When CsTi$_2$P$_2$ [#139] is calculated with PET-OMat-S (machine-learned potential), the cell volume (Z = 2) is 271.1 Å³ and the volume per atom is 27.11 Å³.